Computed values

Q: What does PET-MAD-S 1.6 (machine-learned potential) give for Al3CdGe2La3 (P-62m, no. 189)?
A: The unit cell volume is 215.1 Å³ and the number of formula units Z is 1.

Q: What does PET-MAD-S 1.6 (machine-learned potential) give for Al4P3Sb (R3m, no. 160)?
A: The unit cell volume (hexagonal axes) is 540.8 Å³, the number of atoms in the cell is 24 and the volume per atom is 22.53 Å³.

Task: estimate the PET-OMat-S (machine-learned potential) result for cubic BaNbO3.
Answer: unit cell volume (Z = 1) 71.58 Å³ and volume per atom 14.32 Å³

Q: What does rev-vdW-DF2 give for GeIPYb (R3m, no. 160)?
A: The unit cell volume (hexagonal axes) is 319.3 Å³, the number of formula units Z is 3 and the volume per atom is 26.61 Å³.

Task: estimate the r²SCAN result for CuFe2Ge (P4/mmm, no. 123).
Answer: unit cell volume (76 atoms) 936.3 Å³ and volume per atom 12.32 Å³

Task: estimate the LDA+U result for GeHfO8TiZr (P2, no. 3).
Answer: unit cell volume 148.3 Å³, number of formula units Z 1 and volume per atom 12.36 Å³

Q: What does PET-OMat-S (machine-learned potential) give for nickel diantimonide (Pnnm, no. 58)?
A: The unit cell volume is 128.9 Å³ and the number of atoms in the cell is 6.

Q: What does r²SCAN give for Nb3N4 (I-4m2)?
A: The unit cell volume (14 atoms) is 152.5 Å³.

Q: What does r²SCAN give for Br3Cl3KNa2Y (P1, no. 1)?
A: The unit cell volume (10 atoms) is 305.4 Å³.

Q: What does PBE+U give for CdCr4O7 (C2/c)?
A: The unit cell volume (48 atoms) is 686.4 Å³ and the volume per atom is 14.30 Å³.

Task: estimate the r2SCAN+D3(BJ) result for C24H12Cl4N4O2S8 (P-1, no. 2).
Answer: unit cell volume 684.2 Å³, number of atoms in the cell 54 and volume per atom 12.67 Å³

Task: estimate the GGA-PBE result for B2CoNi (Pmn21, no. 31).
Answer: unit cell volume (8 atoms) 63.47 Å³ and volume per atom 7.934 Å³

Task: estimate the r2SCAN+rVV10 result for chalcopyrite AlGaN2.
Answer: unit cell volume 173.4 Å³ and number of atoms in the cell 16

Q: What does PBE+D3(BJ) give for B2NP (Pmm2)?
A: The unit cell volume is 95.80 Å³ and the number of atoms in the cell is 8.

Q: What does GGA-PBEsol give for CuHf (P4/nmm, no. 129)?
A: The unit cell volume is 65.32 Å³ and the number of atoms in the cell is 4.

Task: estimate the r²SCAN result for Co2FeGa2Ir2Zn (Fmm2, no. 42).
Answer: unit cell volume 813.8 Å³ and number of formula units Z 8